Simulation summary

r²SCAN+SOC predicts that La2Sc4InGa5 (I4/mmm) has a unit-cell volume of 522.7 Å³ and a number of formula units Z of 2.

HSE06+D3 predicts that K4HgP2 (R-3m) has a cell volume (hexagonal axes) of 703.1 Å³, a number of atoms in the cell of 21 and a volume per atom of 33.48 Å³.

r²SCAN+rVV10 predicts that La2NbAsO8 (I-4m2) has a unit cell volume of 375.1 Å³ and a number of atoms in the cell of 24.

r²SCAN+rVV10 predicts that BaMgSbBr (P-3m1) has a volume of the unit cell of 283.6 Å³ and a number of atoms in the cell of 8.